First-principles data

La12Co6Bi (Im-3) | DFT-r2SCAN | average partial charge on lanthanum by Bader partitioning 0.88 e | average partial charge on cobalt by Bader partitioning -1.37 e | average partial charge on bismuth by Bader partitioning -1.72 e